Calculated properties

crystal  space group  method  result
ilmenite-type zinc metagermanate  R-3  a calculation of effective masses (r²SCAN on HSE06's structure, without spin-orbit coupling)  effective hole mass m_h* along the direction of smallest mass 1.88 mₑ; largest principal effective mass of holes 4.86 mₑ; energy separation between the highest and second-highest valence bands at the VBM k-point 0.31 eV; minimum energy separation to the next conduction band for states near the CBM 3.67 eV; minimum VB1–VB2 splitting over states near the VBM 0.00 eV
AlZnSbSe  Cc  a calculation of effective masses (r²SCAN on HSE06's structure, without spin-orbit coupling)  effective hole mass m_h* along the direction of smallest mass 0.39 mₑ; largest principal effective mass of holes 1.54 mₑ; energy separation between the highest and second-highest valence bands at the VBM k-point 0.21 eV; minimum energy separation to the next conduction band for states near the CBM 0.45 eV; minimum VB1–VB2 splitting over states near the VBM 0.10 eV; larger of mean m_e* and mean m_h* at the r²SCAN level 0.75 mₑ
Ba3H4S5  P-3m1  a calculation of effective masses (r²SCAN on HSE06+D3's structure, without spin-orbit coupling)  effective hole mass m_h* along the direction of smallest mass 1.95 mₑ; largest principal effective mass of holes 11.63 mₑ; energy separation between the highest and second-highest valence bands at the VBM k-point 0.00 eV; minimum energy separation to the next conduction band for states near the CBM 0.49 eV; minimum VB1–VB2 splitting over states near the VBM 0.00 eV
copper silver sulfide (AgCuS)  Cmcm  a calculation of effective masses (r²SCAN on HSE06's structure, without spin-orbit coupling)  effective hole mass m_h* along the direction of smallest mass 0.26 mₑ; largest principal effective mass of holes 2.16 mₑ; energy separation between the highest and second-highest valence bands at the VBM k-point 0.22 eV; minimum energy separation to the next conduction band for states near the CBM 0.81 eV; minimum VB1–VB2 splitting over states near the VBM 0.08 eV; energy separation between the CBM and the opposite-spin conduction band edge 0.00 eV